Simulation summary

BaY2ZnO5 in Pnma, #62 | PBE+D3 | cell volume V (Z = 4): 497.5 Å³